Simulation summary

Q: What does r2SCAN give for HgCu₂CaBa₂O₆ (Hg1212)?
A: The cell volume is 191.5 Å³, the number of atoms in the cell is 12 and the volume per atom is 15.96 Å³.

Q: What does SOGGA give for RhMo (Pmma)?
A: The cell volume V (12 atoms) is 169.7 Å³.

Task: estimate the MACE-MPA-0 (machine-learned potential) result for Pt₃Co₃Mo₄ (P3m1).
Answer: volume of the unit cell 143.3 Å³ and number of formula units Z 1

Task: estimate the optB88-vdW result for CeTl₂P₂S₇ (P2₁/c).
Answer: cell volume 1228 Å³ and number of formula units Z 4

Task: estimate the r2SCAN0 result for Fe₂As (P4/nmm).
Answer: volume of the conventional unit cell 88.56 Å³ and number of atoms in the cell 6

Q: What does r2SCAN give for Al₃Ta (I4/mmm)?
A: The unit cell volume is 250.6 Å³ and the number of atoms in the cell is 16.

Q: What does PET-OMat-S (machine-learned potential) give for Cu₆Ni₆RhCo (Pm)?
A: The conventional cell volume (Z = 1) is 160.4 Å³.

Task: estimate the r2SCAN result for IrZn₂Mg (Fm-3m).
Answer: unit cell volume 230.6 Å³ and number of formula units Z 4

Q: What does r2SCAN give for SiGe₃ (R3m)?
A: The volume of the conventional unit cell (hexagonal axes) is 529.3 Å³ and the number of formula units Z is 6.

Task: estimate the r2SCAN+rVV10 result for Lu₂GeTe₄ (Fd-3m).
Answer: volume of the unit cell (56 atoms) 1906 Å³

Task: estimate the r2SCAN+U+rVV10 result for FeSeF₇ (R3c).
Answer: conventional cell volume (hexagonal axes, Z = 18) 2788 Å³

Task: estimate the r2SCAN result for Al₃NiY₃Si₂ (P-62m).
Answer: cell volume 169.4 Å³ and number of atoms in the cell 9

Q: What does MACE-MPA-0 (machine-learned potential) give for Ni₁₀PtFe (C2/m)?
A: The unit cell volume is 275.2 Å³ and the number of formula units Z is 2.

Q: What does r2SCAN give for VNb₅ (C2/m)?
A: The volume of the conventional unit cell (Z = 2) is 207.2 Å³.

Task: estimate the PBEsol result for Sr4Ir4Ga2PbGe (I4mm).
Answer: unit cell volume (24 atoms) 563.9 Å³

Task: estimate the HSE06 result for SrO₆Br₂ (C2/c).
Answer: volume of the unit cell 605.7 Å³ and number of formula units Z 4

Q: What does PBEsol give for PbSe (Pm-3m)?
A: The conventional cell volume is 50.70 Å³ and the number of atoms in the cell is 2.

Task: estimate the r2SCAN result for half-Heusler SnPtMn.
Answer: cell volume 238.9 Å³ and number of atoms in the cell 12

Task: estimate the HSE06+D3 result for InClBr₂ (C2).
Answer: unit-cell volume (16 atoms) 499.0 Å³

Task: estimate the r2SCAN+rVV10 result for GaCdSbS (R3m).
Answer: unit-cell volume (hexagonal axes) 321.2 Å³ and number of atoms in the cell 12

Q: What does HSE06 give for Li₂Si₂O₅ (Pbcn)?
A: The unit-cell volume (36 atoms) is 400.0 Å³ and the volume per atom is 11.11 Å³.

Q: What does PBEsol give for Ag₂KSbTe₄ (I-42m)?
A: The cell volume V (Z = 2) is 561.8 Å³.

Task: estimate the PBE+D3 result for Sn (P6₃/mmc).
Answer: unit-cell volume (8 atoms) 288.8 Å³ and volume per atom 36.10 Å³

Q: What does r2SCAN give for RuRhMnO₆ (P4₂nm)?
A: The unit cell volume is 180.4 Å³ and the number of formula units Z is 2.